DFT results

| formula | symmetry | method | average Drude plasma frequency [eV] |
|---|---|---|---|
| monoclinic Ir5Mn | No. 10 | r2SCAN+rVV10, from the Fermi surface | 5.43 |
| YRu2Si2 | I4/mmm | r2SCAN, from the Fermi surface | 4.72 |
| trigonal BaK4Rb | No. 164 | r2SCAN, from the Fermi surface | 2.93 |